With r2SCAN+rVV10, we obtain for Nd3NS3 in Pnma an electron density-of-states effective mass of 0.57 m0, a m*_DOS,h of 1.13 m0, a smallest splitting between the lowest and next conduction bands near the conduction band minimum of 0.36 eV, a m*_e along the lightest axis of 0.32 m0, an electron effective mass in the heaviest direction of 0.82 m0 and an energy separation between the CBM and the opposite-spin conduction band edge of 0.00 eV.
Calculations on tetragonal Ga3CuP2Se2 in P-4m2, #115 with r2SCAN, without spin-orbit coupling, at 300 K yield an electron density-of-states effective mass of 0.13 m0 and a m*_DOS,h of 1.71 m0.
Calculations on monoclinic Zn3MgO4 in Cm, #8 with a calculation of effective masses (r2SCAN on HSE06's structure, without spin-orbit coupling) yield an electron density-of-states effective mass of 0.25 m0, a m*_DOS,h of 2.88 m0, an average effective mass of holes of 2.12 m0, a smallest splitting between the lowest and next conduction bands near the conduction band minimum of 4.34 eV, a m*_e along the lightest axis of 0.26 m0 and an electron effective mass in the heaviest direction of 0.26 m0.